{"formula": "scandium(III) selenide (Sc2Se3)", "sg": "Immm", "case": "evaluated at temperature T = 600 K", "xc": "DFT-r2SCAN", "lattice thermal conductivity along the a axis within a single 100 nm grain [W/m-K]": 3.1, "κL along b in a single 100 nm grain [W/m-K]": 2.9, "c-axis lattice thermal conductivity of a single 100 nm grain [W/m-K]": 1.4}
{"formula": "double perovskite Ca2MgTeO6", "case": "evaluated at temperature T = 600 K", "xc": "DFT-r2SCAN", "lattice thermal conductivity along the a axis within a single 100 nm grain [W/m-K]": 2.6, "κL along b in a single 100 nm grain [W/m-K]": 2.6, "c-axis lattice thermal conductivity of a single 100 nm grain [W/m-K]": 2.8}
{"formula": "Cu2MnSiS4", "sg": "I-42m", "case": "evaluated at temperature T = 600 K", "xc": "DFT-r2SCAN", "lattice thermal conductivity along the a axis within a single 100 nm grain [W/m-K]": 1.6, "κL along b in a single 100 nm grain [W/m-K]": 1.6, "c-axis lattice thermal conductivity of a single 100 nm grain [W/m-K]": 1.4}
{"formula": "inverse spinel copper(II) gallate", "sg": "Imma", "case": "evaluated at temperature T = 300 K", "xc": "DFT-r2SCAN", "lattice thermal conductivity along the a axis within a single 100 nm grain [W/m-K]": 11, "κL along b in a single 100 nm grain [W/m-K]": 13, "c-axis lattice thermal conductivity of a single 100 nm grain [W/m-K]": 7.0}
{"formula": "BiCrSnO6", "sg": "P42nm", "case": "evaluated at temperature T = 300 K", "xc": "r2SCAN+U", "lattice thermal conductivity along the a axis within a single 100 nm grain [W/m-K]": 10, "κL along b in a single 100 nm grain [W/m-K]": 10, "c-axis lattice thermal conductivity of a single 100 nm grain [W/m-K]": 8.7}
{"formula": "MgGaAlTeSe3", "sg": "P1", "case": "at 600 K", "xc": "r2SCAN+rVV10", "lattice thermal conductivity along the a axis within a single 100 nm grain [W/m-K]": 1.8, "κL along b in a single 100 nm grain [W/m-K]": 1.9, "c-axis lattice thermal conductivity of a single 100 nm grain [W/m-K]": 2.4}
{"formula": "LaCuTe2", "sg": "P2/m", "case": "at 300 K", "xc": "r2SCAN+rVV10", "lattice thermal conductivity along the a axis within a single 100 nm grain [W/m-K]": 1.1, "κL along b in a single 100 nm grain [W/m-K]": 2.3, "c-axis lattice thermal conductivity of a single 100 nm grain [W/m-K]": 1.5}
{"formula": "ordered inverse spinel Mg2MnO4", "case": "evaluated at temperature T = 600 K", "xc": "r2SCAN+U", "lattice thermal conductivity along the a axis within a single 100 nm grain [W/m-K]": 7.1, "κL along b in a single 100 nm grain [W/m-K]": 7.1, "c-axis lattice thermal conductivity of a single 100 nm grain [W/m-K]": 7.6}
{"formula": "Cd2As3I", "sg": "C2/c", "case": "evaluated at temperature T = 300 K", "xc": "r2SCAN+rVV10", "lattice thermal conductivity along the a axis within a single 100 nm grain [W/m-K]": 1.1, "κL along b in a single 100 nm grain [W/m-K]": 1.1, "c-axis lattice thermal conductivity of a single 100 nm grain [W/m-K]": 0.93}
{"formula": "LaBiSe3", "sg": "P21/m", "case": "at 300 K", "xc": "r2SCAN+rVV10", "lattice thermal conductivity along the a axis within a single 100 nm grain [W/m-K]": 0.68, "κL along b in a single 100 nm grain [W/m-K]": 1.4, "c-axis lattice thermal conductivity of a single 100 nm grain [W/m-K]": 0.97}
{"formula": "FeAsTe", "sg": "P21/c", "case": "evaluated at temperature T = 300 K", "xc": "DFT-r2SCAN", "lattice thermal conductivity along the a axis within a single 100 nm grain [W/m-K]": 8.5, "κL along b in a single 100 nm grain [W/m-K]": 9.6, "c-axis lattice thermal conductivity of a single 100 nm grain [W/m-K]": 9.6}
{"formula": "Mg2GeS4", "sg": "Pnma", "case": "evaluated at temperature T = 300 K", "xc": "DFT-r2SCAN", "lattice thermal conductivity along the a axis within a single 100 nm grain [W/m-K]": 2.0, "κL along b in a single 100 nm grain [W/m-K]": 2.9, "c-axis lattice thermal conductivity of a single 100 nm grain [W/m-K]": 3.6}
{"formula": "Be2Sn2As3P", "sg": "C2", "case": "evaluated at temperature T = 600 K", "xc": "DFT-r2SCAN", "lattice thermal conductivity along the a axis within a single 100 nm grain [W/m-K]": 4.3, "κL along b in a single 100 nm grain [W/m-K]": 4.6, "c-axis lattice thermal conductivity of a single 100 nm grain [W/m-K]": 4.8}
{"formula": "K3VBr6", "sg": "R-3c", "case": "evaluated at temperature T = 300 K", "xc": "r2SCAN+U+rVV10", "lattice thermal conductivity along the a axis within a single 100 nm grain [W/m-K]": 0.51, "κL along b in a single 100 nm grain [W/m-K]": 0.51, "c-axis lattice thermal conductivity of a single 100 nm grain [W/m-K]": 0.36}
{"formula": "lithium gadolinium tetraphosphate (LiGdP4O12)", "sg": "C2/c", "case": "evaluated at temperature T = 600 K", "xc": "DFT-r2SCAN", "lattice thermal conductivity along the a axis within a single 100 nm grain [W/m-K]": 1.6, "κL along b in a single 100 nm grain [W/m-K]": 1.6, "c-axis lattice thermal conductivity of a single 100 nm grain [W/m-K]": 1.3}
{"formula": "PbZrS3", "sg": "Pnma", "case": "at 300 K", "xc": "DFT-r2SCAN", "lattice thermal conductivity along the a axis within a single 100 nm grain [W/m-K]": 0.44, "κL along b in a single 100 nm grain [W/m-K]": 2.2, "c-axis lattice thermal conductivity of a single 100 nm grain [W/m-K]": 0.38}